| formula | symmetry | observed | theory | remark | result |
|---|---|---|---|---|---|
| Y₄NiS₃ | P2/c | - | r2SCAN, harmonic | - | r²SCAN-calculated S_vib at 298 K 252.0 J/(mol K); frequency of the top phonon branch at Γ at the r2SCAN level, ignoring LO-TO splitting 286 cm⁻¹; softest unstable phonon frequency calculated with the r2SCAN functional (negative, or 0 if there is none) 0 cm⁻¹; r2SCAN frequency of the lowest optical mode at Γ (negative values denote imaginary frequencies) 74 cm⁻¹; average phonon frequency ⟨ω⟩ calculated with r2SCAN 180 cm⁻¹; r2SCAN ZPE 33.5 meV per atom |
| ordered Sn₀.₂₅Si₀.₇₅O₂ | Cmmm | - | r2SCAN | - | min. optical phonon freq. at Γ (imag. as negative) 191.4 cm⁻¹; directionally averaged linear coefficient of thermal expansion (CTE) at 300 K 4.734 10⁻⁶/K; heat-capacity-weighted average of the mode Grüneisen parameters at 300 K 1.347; heat capacity at constant pressure (300 K) 46.17 J/(mol K); S_298.15 31.80 J/(mol K) |
| CuMg₂O₃ | C2/m | - | r2SCAN | - | CV at 50 K 7.8 J/(mol K); CV at 100 K 36.6 J/(mol K); CV at 200 K 89.4 J/(mol K); CV at 298 K 115.8 J/(mol K); CV at 600 K 139.8 J/(mol K); CV at 1000 K 145.8 J/(mol K) |
| CsCuUS₄ | P2₁/m | - | r2SCAN+rVV10 | - | hull distance 61 meV per atom; atomization energy per atom 4.55 eV atom⁻¹; Fermi-level density of states 0.27 per eV per atom; unrenormalized Sommerfeld coefficient γ0 4.41 mJ/(mol K²); ρ_calc 5.57 g/cm^3; heat of formation with spin-orbit effects included -1.243 eV atom⁻¹ |
| Ba3Ca7Ga4 | C2/m | - | r2SCAN | - | hull distance 58 meV per atom; atomization energy per atom 2.57 eV atom⁻¹; Fermi-level density of states 0.57 per eV per atom; unrenormalized Sommerfeld coefficient γ0 18.9 mJ/(mol K²); ρ_calc 3.23 g/cm^3 |
| amorphous silicon yttrium oxynitride (Si₀.₆₃Y₀.₃₇O₁.₀₆₄N₀.₅₀₁) | - | - | r2SCAN+rVV10 | a learned potential made the glass | vibrational entropy S_vib at 300 K 1.86 k_B per atom; zero-point energy (ZPE) 91.1 meV per atom |
| MgNi₂Al | P4/mmm | - | PBEsol | - | min. optical phonon freq. at Γ (imag. as negative) 107.5 cm⁻¹; directionally averaged linear coefficient of thermal expansion (CTE) at 300 K 13.73 10⁻⁶/K; heat-capacity-weighted average of the mode Grüneisen parameters at 300 K 1.829; heat capacity at constant pressure (300 K) 93.08 J/(mol K); S_298.15 107.28 J/(mol K) |
| Bi₈Te₃ | R3̄m | - | r2SCAN+rVV10 | - | atomization energy per atom 2.66 eV atom⁻¹; Fermi-level density of states 0.06 per eV per atom; unrenormalized Sommerfeld coefficient γ0 1.4 mJ/(mol K²); ρ_calc 8.85 g/cm^3; heat of formation with spin-orbit effects included -0.096 eV atom⁻¹ |
| TaV₂Si₆ | C222 | - | PBEsol+DMFT | - | γ 14.598 mJ/(mol K²) |
| hcp cobalt (Co) | P6₃/mmc | Sommerfeld coefficient = 4.73 mJ/(mol K²) (low-temperature specific heat) | PBEsol+DMFT | - | γ 13.04 mJ/(mol K²) |
| CuCo₄S₈ | F4̄3m | - | r2SCAN | - | hull distance 64 meV per atom; atomization energy per atom 4.00 eV atom⁻¹; Fermi-level density of states 0.66 per eV per atom; unrenormalized Sommerfeld coefficient γ0 20.3 mJ/(mol K²); ρ_calc 4.49 g/cm^3 |
| AgGaAl4S8 | F-43m | - | r2SCAN, harmonic, at constant volume | - | harmonic heat capacity at 298 K by r2SCAN 304 J/(mol K) |
| MoRu₅ | P6̄2m | - | PBEsol+DMFT | - | γ 13.044 mJ/(mol K²) |
| SbOF₃ | P1̄ | - | r2SCAN+rVV10 | - | vibrational entropy at 50 K 13.5 J/(mol K); vibrational entropy at 100 K 36.5 J/(mol K); vibrational entropy at 200 K 80.0 J/(mol K); vibrational entropy at 298 K 115.0 J/(mol K); vibrational entropy at 600 K 190.0 J/(mol K); vibrational entropy at 1000 K 251.0 J/(mol K) |
| HfNiIr₂ | P4/mmm | - | r2SCAN | - | hull distance 13 meV per atom; atomization energy per atom 7.04 eV atom⁻¹; Fermi-level density of states 0.64 per eV per atom; unrenormalized Sommerfeld coefficient γ0 6.04 mJ/(mol K²); ρ_calc 17.75 g/cm^3; heat of formation with spin-orbit effects included -0.724 eV atom⁻¹ |
| BiGa₂AlSe₆ | C2/c | - | r2SCAN+rVV10 | - | CV at 50 K 95 J/(mol K); CV at 100 K 167 J/(mol K); CV at 200 K 219 J/(mol K); CV at 298 K 234 J/(mol K); CV at 600 K 245 J/(mol K); CV at 1000 K 248 J/(mol K) |